First-principles data

- ordered InAs0.75Sb0.25 in R3m: PET-OMAD-S (machine-learned potential) frequency of the lowest Γ-point optical mode (negative values denote imaginary frequencies) 29.11 cm⁻¹
- Ba2Au in Cmce: AM05 (remark: doubtful: it relaxed to a cell whose proportions differ from the given one's by over 8%) frequency of the lowest Γ-point optical mode (negative values denote imaginary frequencies) 18.91 cm⁻¹
- Ga7As3Sb4 in R3m: PBEsol frequency of the lowest Γ-point optical mode (negative values denote imaginary frequencies) 27.99 cm⁻¹, mean κ_lat (T = 300 K) 15.23 W/m·K, lattice thermal conductivity perpendicular to the c axis at 300 K 16.98 W/m·K, lattice thermal conductivity κL along c at 300 K 11.74 W/m·K, lattice thermal conductivity (κxx + κyy + κzz)/3 at 300 K with one isotope per element 15.49 W/m·K
- MnGaO3 in P6_3/mmc: CHGNet 0.3.0 (machine-learned potential) frequency of the lowest Γ-point optical mode (negative values denote imaginary frequencies) -138.7 cm⁻¹
- BaRuAs in P4/nmm: PBEsol frequency of the lowest Γ-point optical mode (negative values denote imaginary frequencies) 64.78 cm⁻¹, phonon contribution to the basal-plane electrical resistivity at 300 K 60.03 micro-ohm cm, e-ph resistivity at 300 K (I ∥ c) 56.81 micro-ohm cm, λep 0.267, conduction-electron mean free path at 300 K 5.216 nm
- Ti2V3Mn in R-3m: r2SCAN frequency of the lowest Γ-point optical mode (negative values denote imaginary frequencies) 167.2 cm⁻¹
- silicon carbide in Imm2, at 16 GPa: PBEsol frequency of the lowest Γ-point optical mode (negative values denote imaginary frequencies) 293.6 cm⁻¹
- FeRhAl2 in P4/mmm: HSE06 frequency of the lowest Γ-point optical mode (negative values denote imaginary frequencies) 167.4 cm⁻¹
- RbCsY2Se4 in P-6m2: r2SCAN frequency of the lowest Γ-point optical mode (negative values denote imaginary frequencies) 36.14 cm⁻¹, mean electronic dielectric constant ε∞ 4.947, zero-frequency electronic refractive index (directional average) 2.224, birefringence (ne − no) -0.201
- LiNbO3-type zinc metatitanate in R3c: r2SCAN frequency of the lowest Γ-point optical mode (negative values denote imaginary frequencies) 127.1 cm⁻¹, mean κ_lat (T = 300 K) 5.411 W/m·K, lattice thermal conductivity perpendicular to the c axis at 300 K 5.224 W/m·K, lattice thermal conductivity κL along c at 300 K 5.785 W/m·K, lattice thermal conductivity (κxx + κyy + κzz)/3 at 300 K with one isotope per element 5.452 W/m·K
- Ti4MoWAl6 in C2/m, +1.6% uniaxial strain along [010]: r2SCAN frequency of the lowest Γ-point optical mode (negative values denote imaginary frequencies) 122.5 cm⁻¹
- InAuSb2 in P-4m2: PBEsol frequency of the lowest Γ-point optical mode (negative values denote imaginary frequencies) 17.05 cm⁻¹